Simulation summary

| Formula | Symmetry | Theory | Result |
|---|---|---|---|
| C10H11NO3S | P-1 | r2SCAN+rVV10 | Vzz at the N nucleus 5.78 ×10²¹ V/m²; quadrupole asymmetry parameter for nitrogen 0.67; absolute value of the nuclear quadrupole coupling constant of nitrogen 2.86 MHz; highest-frequency N NQR line 2.62 MHz; Vzz at the S nucleus 3.12 ×10²¹ V/m²; quadrupole asymmetry parameter for sulfur 0.17 |
| Cl6 In1 Sc1 V1 | No. 163 | r2SCAN+U+rVV10 | Vzz at the Cl nucleus -6.35 ×10²¹ V/m²; quadrupole asymmetry parameter for chlorine 0.04; absolute value of the nuclear quadrupole coupling constant of chlorine 12.5 MHz; highest-frequency Cl NQR line 6.27 MHz |
| Bi2 Ti1 Zr6 | No. 189 | r2SCAN meta-GGA | Vzz at the Ti nucleus 1.87 ×10²¹ V/m²; quadrupole asymmetry parameter for titanium 0.00; absolute value of the nuclear quadrupole coupling constant of titanium 11.2 MHz; highest-frequency Ti NQR line 2.40 MHz; Vzz at the Bi nucleus 6.76 ×10²¹ V/m²; quadrupole asymmetry parameter for bismuth 0.00 |
| Li1 O2 Ti1 | No. 70 | r2SCAN+U | Vzz at the Li nucleus 0.137 ×10²¹ V/m²; quadrupole asymmetry parameter for lithium 0.17; absolute value of the nuclear quadrupole coupling constant of lithium 0.132 MHz; highest-frequency Li NQR line 0.067 MHz; Vzz at the Ti nucleus 6.96 ×10²¹ V/m²; quadrupole asymmetry parameter for titanium 0.39 |
| F6 Hg1 K1 Sc1 | No. 163 | r2SCAN meta-GGA | Vzz at the K nucleus 0.28 ×10²¹ V/m²; quadrupole asymmetry parameter for potassium 0.00; absolute value of the nuclear quadrupole coupling constant of potassium 0.415 MHz; highest-frequency K NQR line 0.208 MHz; Vzz at the Sc nucleus 1.47 ×10²¹ V/m²; quadrupole asymmetry parameter for scandium 0.00 |
| Cu2 F8 Rb1 Sn1 | No. 2 | r2SCAN+U | Vzz at the Rb nucleus 7.12 ×10²¹ V/m²; quadrupole asymmetry parameter for rubidium 0.93; absolute value of the nuclear quadrupole coupling constant of rubidium 23.0 MHz; highest-frequency Rb NQR line 13.0 MHz; Vzz at the Cu nucleus -6.87 ×10²¹ V/m²; quadrupole asymmetry parameter for copper 0.92 |
| Br6 Cs2 Rb1 Y1 | No. 14 | r2SCAN+rVV10 | Vzz at the Cs nucleus -2.87 ×10²¹ V/m²; quadrupole asymmetry parameter for cesium 0.42; absolute value of the nuclear quadrupole coupling constant of cesium 0.238 MHz; highest-frequency Cs NQR line 0.050 MHz; Vzz at the Rb nucleus 1.34 ×10²¹ V/m²; quadrupole asymmetry parameter for rubidium 0.52 |
| Sc2Pd5Al | Pbam | r2SCAN meta-GGA | Vzz at the Sc nucleus -0.45 ×10²¹ V/m²; quadrupole asymmetry parameter for scandium 0.33; absolute value of the nuclear quadrupole coupling constant of scandium 2.41 MHz; highest-frequency Sc NQR line 0.511 MHz; Vzz at the Al nucleus -1.52 ×10²¹ V/m²; quadrupole asymmetry parameter for aluminum 0.74 |
| Cs3Ga4Al5 | I-4m2 | r2SCAN meta-GGA | Vzz at the Ga nucleus 9.72 ×10²¹ V/m²; quadrupole asymmetry parameter for gallium 0.45; absolute value of the nuclear quadrupole coupling constant of gallium 40.2 MHz; highest-frequency Ga NQR line 20.8 MHz |
| Ba2MnIrO6 | Fm-3m | r2SCAN+U | Vzz at the Ba nucleus 0.00 ×10²¹ V/m²; Vzz at the Mn nucleus 0.00 ×10²¹ V/m²; Vzz at the Ir nucleus 0.00 ×10²¹ V/m²; Vzz at the O nucleus 8.88 ×10²¹ V/m²; quadrupole asymmetry parameter for oxygen 0.00; absolute value of the nuclear quadrupole coupling constant of oxygen 5.50 MHz |
| Al1 Hf5 Ru6 | No. 71 | r2SCAN meta-GGA | Vzz at the Al nucleus -0.04 ×10²¹ V/m²; quadrupole asymmetry parameter for aluminum 0.06; absolute value of the nuclear quadrupole coupling constant of aluminum 0.149 MHz; highest-frequency Al NQR line 0.045 MHz |
| Ir2 La1 P1 | No. 63 | r2SCAN meta-GGA | Vzz at the La nucleus -7.14 ×10²¹ V/m²; absolute value of the nuclear quadrupole coupling constant of lanthanum 35.6 MHz; highest-frequency La NQR line 7.59 MHz; Vzz at the P nucleus -2.97 ×10²¹ V/m²; quadrupole asymmetry parameter for phosphorus 0.26 |